First-principles data

| Compound | Space group | Theory | Valence-band spin splitting [meV] | Linear-in-k valence-band spin-splitting parameter [eV Å] | Spin-splitting energy ΔE (CB) [meV] | Conduction-band spin-splitting constant α [eV Å] |
|---|---|---|---|---|---|---|
| Fr2Na3H5 | C2/m | r²SCAN + SOC | 0.00 | 0.00 | 0.00 | 0.00 |
| C22H24O4S2 | No. 2 | r²SCAN + SOC | 0.00 | 0.00 | 0.00 | 0.00 |
| rubidium beryllium scandium selenide (RbBeScSe3) | No. 11 | r²SCAN + SOC | 0.00 | 0.00 | 0.00 | 0.00 |
| BiP3O9 | No. 14 | r²SCAN + SOC | 0.00 | 0.00 | 0.00 | 0.00 |